Calculated properties

r²SCAN gives La2MgIr3As4 [P-4m2] a shear modulus of 45.1 GPa, a Young modulus of 121 GPa, a Poisson's ratio (μ) of 0.34, a density of 10.1 g/cm^3 and a bulk modulus −V(∂P/∂V) of 129 GPa.

r2SCAN+rVV10 predicts that monoclinic NaGaGeS4 [P21/c] has a shear modulus of 9 GPa and a Young modulus of 23 GPa.

r2SCAN+U gives monoclinic manganese fluorosilicate (MnSiF6) [P21/c] a shear modulus of 28.3 GPa, a Young modulus of 63.4 GPa, a Poisson's ratio (μ) of 0.12, a density of 3.33 g/cm^3, a bulk modulus −V(∂P/∂V) of 26.7 GPa and an AU of 3.3.

r²SCAN gives rhombohedral LiMgScTeO6 [R3] a shear modulus of 69 GPa and a Young modulus of 174 GPa.

r2SCAN+rVV10 gives C9H4MnN2O4 [P21/c] a shear modulus of 12.9 GPa, a Young modulus of 34.4 GPa, a Poisson's ratio (μ) of 0.33, a density of 2.17 g/cm^3, a bulk modulus −V(∂P/∂V) of 24.1 GPa and an AU of 6.7.

r²SCAN gives rhombohedral Y2NS [R-3m] a shear modulus of 84 GPa and a Young modulus of 207 GPa.

r²SCAN gives hexagonal perovskite Ba5Nb4O15 a shear modulus of 63.1 GPa, a Young modulus of 161 GPa, a Poisson's ratio (μ) of 0.28, a density of 6.24 g/cm^3, a bulk modulus −V(∂P/∂V) of 121 GPa and an AU of 0.54.

r2SCAN+rVV10 predicts that monoclinic NaSbP2Se6 [P21] has a shear modulus of 9 GPa and a Young modulus of 23 GPa.

r²SCAN predicts that rhombohedral CaLa3Ni8 [R3m] has a shear modulus of 31.7 GPa, a Young modulus of 86.6 GPa, a Poisson's ratio (μ) of 0.37, a density of 8.05 g/cm^3, a bulk modulus −V(∂P/∂V) of 108 GPa and an AU of 0.13.

r²SCAN predicts that tetragonal VCoAl2 [P4/mmm] has a shear modulus of 104 GPa, a Young modulus of 256 GPa, a Poisson's ratio (μ) of 0.23, a density of 5.35 g/cm^3, a bulk modulus −V(∂P/∂V) of 158 GPa and an AU of 0.92.

r²SCAN predicts that tetragonal BaSr2LaPd [P4/mmm] has a shear modulus of 11.9 GPa, a Young modulus of 30.4 GPa, a Poisson's ratio (μ) of 0.28, a density of 4.15 g/cm^3, a bulk modulus −V(∂P/∂V) of 22.7 GPa and an AU of 0.59.

r2SCAN+U+rVV10 predicts that hexagonal FrMnBr3 [P63/mmc] has a shear modulus of 9.1 GPa, a Young modulus of 23.3 GPa, a Poisson's ratio (μ) of 0.28, a density of 5.22 g/cm^3, a bulk modulus −V(∂P/∂V) of 17.8 GPa and an AU of 1.2.

r²SCAN predicts that Co6GaAl5 [Cmmm] has a shear modulus of 129 GPa, a Young modulus of 312 GPa, a Poisson's ratio (μ) of 0.21, a density of 6.76 g/cm^3, a bulk modulus −V(∂P/∂V) of 176 GPa and an AU of 0.24.

r2SCAN+U predicts that monoclinic CaCoP4O12 [C2/c] has a shear modulus of 30.7 GPa, a Young modulus of 77.3 GPa, a Poisson's ratio (μ) of 0.26, a density of 2.97 g/cm^3, a bulk modulus −V(∂P/∂V) of 51.0 GPa and an AU of 1.2.

r2SCAN+rVV10 predicts that tetragonal Ba3ScRuAsO4 [P4/nmm] has a shear modulus of 47 GPa and a Young modulus of 120 GPa.

r²SCAN gives rhombohedral Cu3TaSe3S [R3m] a shear modulus of 25 GPa and a Young modulus of 62 GPa.

r²SCAN predicts that tetragonal CaMg2Ag3 [P4/mmm] has a shear modulus of 22.0 GPa, a Young modulus of 58.4 GPa, a Poisson's ratio (μ) of 0.33, a density of 5.61 g/cm^3, a bulk modulus −V(∂P/∂V) of 56.6 GPa and an AU of 2.9.

r²SCAN predicts that Ba2Mn3Bi2O2 [I4/mmm] has a shear modulus of 33.2 GPa, a Young modulus of 82.3 GPa, a Poisson's ratio (μ) of 0.24, a density of 7.19 g/cm^3, a bulk modulus −V(∂P/∂V) of 51.2 GPa and an AU of 0.45.

r2SCAN+U gives Mn4Fe6O15 [C2/c] a shear modulus of 82 GPa and a Young modulus of 217 GPa.

r²SCAN predicts that cubic NaAg2 [Fd-3m] has a shear modulus of 22.4 GPa, a Young modulus of 59.1 GPa, a Poisson's ratio (μ) of 0.32, a density of 6.39 g/cm^3, a bulk modulus −V(∂P/∂V) of 54.4 GPa and an AU of 0.29.

r²SCAN gives tetragonal Ni2PtAl [P4/mmm] a shear modulus of 105 GPa, a Young modulus of 270 GPa, a Poisson's ratio (μ) of 0.29, a density of 11.4 g/cm^3, a bulk modulus −V(∂P/∂V) of 215 GPa and an AU of 0.73.

r²SCAN gives orthorhombic Zr3Al5 [Cmcm] a shear modulus of 61.5 GPa, a Young modulus of 156 GPa, a Poisson's ratio (μ) of 0.27, a density of 4.63 g/cm^3, a bulk modulus −V(∂P/∂V) of 112 GPa and an AU of 0.13.

r2SCAN+U predicts that blödite-type Na2Fe(SO4)2·4H2O has a shear modulus of 20.8 GPa, a Young modulus of 52.7 GPa, a Poisson's ratio (μ) of 0.26, a density of 2.44 g/cm^3, a bulk modulus −V(∂P/∂V) of 36.9 GPa and an AU of 0.23.

r²SCAN gives Mg2CdO3 [P-3m1] a shear modulus of 90.2 GPa, a Young modulus of 227 GPa, a Poisson's ratio (μ) of 0.26, a density of 5.49 g/cm^3, a bulk modulus −V(∂P/∂V) of 158 GPa and an AU of 0.13.